With r2SCAN+U, we obtain for FePO4·H2O [C2/c, No. 15] a unit cell volume of 351.0 Å³ and a number of atoms in the cell of 36.
Calculations on CsCaP [P-62m, No. 189] with optB88-vdW yield a unit cell volume (9 atoms) of 293.3 Å³.
With r2SCAN+D3(BJ)-ATM+SOC, we obtain for Cs5KH4F2 [C2/m] a unit cell volume of 675.8 Å³ and a number of atoms in the cell of 24.
With PET-MAD-S 1.6 (machine-learned potential), we obtain for Sc2S3 [Fddd] a unit cell volume of 1711 Å³ and a number of atoms in the cell of 80.
Calculations on pyrite-type palladium disulfide [Pa-3, No. 205] with MACE-MPA-0 (machine-learned potential) yield a unit cell volume (12 atoms) of 208.4 Å³ and a volume per atom of 17.36 Å³.
With r2SCAN+D3(BJ)-ATM, we obtain for In5Ga2P5As2 [R3m, No. 160] a unit cell volume (hexagonal axes) of 1035 Å³ and a number of formula units Z of 3.
With HSE06, we obtain for CuAl2AsS2 [I-4m2, No. 119] a unit cell volume (Z = 2) of 240.4 Å³.
With PBEsol, we obtain for ZrPtSi [F-43m, No. 216] a unit cell volume (12 atoms) of 223.8 Å³.
With r2SCAN+rVV10, we obtain for In4SnO8 [C2/m, No. 12] a unit cell volume of 355.4 Å³ and a number of formula units Z of 2.
With r2SCAN, we obtain for Pd5PtPb14 [I4mm, No. 107] a unit cell volume of 1015 Å³ and a number of formula units Z of 2.
With LDA, we obtain for CuMgPtSb [F-43m, No. 216] a unit cell volume (16 atoms) of 260.5 Å³.
With MS-B86bl, we obtain for InGa2Al2As5 [I-4m2] a unit cell volume (20 atoms) of 488.3 Å³.
Calculations on GaVO4 [I41/amd] with PBEsol yield a unit cell volume (24 atoms) of 276.1 Å³.
Calculations on beta-NaFeO2-type magnesium silicon nitride with PBE+D3(BJ) yield a unit cell volume (Z = 4) of 171.5 Å³.
Calculations on CaZn2AlSn [F222, No. 22] with PBEsol (remark: doubtful: it relaxed to a cell whose proportions differ from the given one's by over 8%) yield a unit cell volume of 408.3 Å³ and a number of atoms in the cell of 20.
Calculations on Ba2SrUO6 [Fm-3m, No. 225] with HSE06 yield a unit cell volume (40 atoms) of 702.7 Å³ and a volume per atom of 17.57 Å³.
Calculations on TiTaMo2 [P4mm, No. 99] with r2SCAN yield a unit cell volume (4 atoms) of 65.41 Å³.
Calculations on Bi2Cl5F [I4/mmm, No. 139] with PET-MAD-S 1.6 (machine-learned potential) yield a unit cell volume (16 atoms) of 577.1 Å³.
Calculations on LiWMoAl2B2 [Cmcm, No. 63] with r2SCAN yield a unit cell volume of 337.4 Å³, a number of atoms in the cell of 28 and a volume per atom of 12.05 Å³.
With r2SCAN+U, we obtain for FeSbO4 (iron antimonate) [I41/a, No. 88] a unit cell volume (Z = 8) of 534.2 Å³ and a volume per atom of 11.13 Å³.
Calculations on Nb2FeMn [Fm-3m, No. 225] with HSE06 (remark: doubtful) yield a unit cell volume (16 atoms) of 261.8 Å³.
With HSE06+D3(BJ), we obtain for Nb2Se [P4/nmm, No. 129] a unit cell volume (6 atoms) of 103.6 Å³.
With SevenNet-0 (machine-learned potential), we obtain for Sc2AlBiO6 [R3] a unit cell volume (hexagonal axes) of 364.3 Å³, a number of atoms in the cell of 30 and a volume per atom of 12.14 Å³.
With revPBE, we obtain for Li2SiO3 (lithium metasilicate) [Cmc21, No. 36] a unit cell volume (Z = 4) of 251.5 Å³.